First-principles data

cubic K2SiF6 (space group Fm-3m), element: Si, hole: whole | DFT (r2SCAN) | ΔE (1st peak − 1st inflection point): 2.90 eV